Formula & Symmetry & Method & Calculated bandgap energy [eV] & lab value \\
\hline
Pb2SeI2 & R-3m & r2SCAN+rVV10 & 1.6 & - \\
potassium metatantalate (KTaO$_{3}$) & Pm-3m & HSEsol & 3.5 & band gap 3.6 eV (n-type) \\